Computed values

compound, symmetry, method, result
triclinic SnRhIn₆Cu₈O₁₆, "P1, triclinic", r²SCAN, unit cell volume (32 atoms) 431.4 Å³; volume per atom 13.48 Å³
monoclinic Th₃NH₅, "C2/c, monoclinic", r²SCAN, unit cell volume (36 atoms) 512.6 Å³
hexagonal ZnLa₂GeC₆, "P6̄m2, hexagonal", r²SCAN, unit cell volume 147.8 Å³; number of formula units Z 1
hexagonal Hg₄SrBa, "P6/mmm, hexagonal", r²SCAN, unit cell volume 183.5 Å³; number of formula units Z 1
cubic Pd₃PrO₄, "Pm3̄n, cubic", r²SCAN, unit cell volume 204.6 Å³; number of atoms in the cell 16
Ag2CuAl, P4/mmm, EAM (force field), unit cell volume 63.19 Å³; number of formula units Z 1; volume per atom 15.80 Å³
In3GaSb2As6, P3m1, r2SCAN+D4, unit cell volume 339.6 Å³; number of atoms in the cell 12
monoclinic Co₂LiO₄, "C2/c, monoclinic", r2SCAN+U, unit cell volume (Z = 4) 253.1 Å³
Ra8Hg4Sn3Bi, Pm-3m, r²SCAN, unit cell volume (Z = 1) 657.6 Å³
monoclinic Cs₂CO₃, "P2₁/c, monoclinic", r2SCAN0, unit cell volume (24 atoms) 503.3 Å³
monoclinic CsCOF₃, "P2₁/c, monoclinic", r²SCAN, unit cell volume (24 atoms) 436.3 Å³; volume per atom 18.18 Å³
monoclinic AuFeSb₄, "P2₁/c, monoclinic", r²SCAN, unit cell volume (12 atoms) 277.6 Å³
trigonal NbHfYO₆, "P3̄1c, trigonal", SevenNet-0 (machine-learned potential), unit cell volume (Z = 2) 243.2 Å³
trigonal TaTeSe, "P3m1, trigonal", r2SCAN+D4, unit cell volume (3 atoms) 74.91 Å³
tetragonal Ru₄Nb₅Hf₃, "I4/mmm, tetragonal", PBEsol, unit cell volume (24 atoms) 405.1 Å³; volume per atom 16.88 Å³
LiNbPtCd, F-43m, PBEsol, unit cell volume 250.1 Å³; number of atoms in the cell 16
monoclinic SnSi₃Ge₄, "Cc, monoclinic", GFN1-xTB (tight binding), unit cell volume 771.2 Å³; number of formula units Z 4
AgAu5Se3, P-3m1, r2SCAN+rVV10, unit cell volume (Z = 2) 428.4 Å³
trigonal Be₈SeO₇, "P3m1, trigonal", PET-OMAD-S (machine-learned potential), unit cell volume (Z = 1) 128.0 Å³
monoclinic Cu₂Pd₆Mn, "C2/m, monoclinic", r²SCAN, unit cell volume 259.0 Å³; number of atoms in the cell 18
monoclinic SnSi₂O₆, "C2, monoclinic", vdW-DF, unit cell volume 255.8 Å³; number of atoms in the cell 18
monoclinic Ga₄NP₂As, "Cm, monoclinic", r²SCAN, unit cell volume 292.4 Å³; number of atoms in the cell 16
Li2ZnSnS2Se2, C2, r²SCAN, unit cell volume (Z = 2) 363.7 Å³
monoclinic Zn₃NiY, "P2₁/m, monoclinic", r²SCAN, unit cell volume (Z = 2) 167.1 Å³
tetragonal Rh₃Si, "I4/mcm, tetragonal", r²SCAN, unit cell volume 213.4 Å³; number of atoms in the cell 16; volume per atom 13.34 Å³
tetragonal Ga₂CuCoSr, "P4/mmm, tetragonal", TM, unit cell volume 95.01 Å³; number of formula units Z 1
orthorhombic perovskite IrCaO₃, -, r²SCAN, unit cell volume 228.4 Å³; number of formula units Z 4
LaSc3Se6, P21/m, r2SCAN+rVV10, unit cell volume 479.0 Å³; number of formula units Z 2
W4VRu, P4/mmm, optPBE-vdW, unit cell volume 92.88 Å³; number of formula units Z 1; volume per atom 15.48 Å³
monoclinic CH₄FMgNa₃O₇P₂, "P2₁/m, monoclinic", r2SCAN+rVV10, unit cell volume (38 atoms) 396.7 Å³
cubic GaRhRuMn, "F4̄3m, cubic", r²SCAN, unit cell volume (Z = 4) 215.4 Å³; volume per atom 13.46 Å³
cubic Mn₂Np, "Fd3̄m, cubic", PET-OMat-S (machine-learned potential), unit cell volume (Z = 8) 345.1 Å³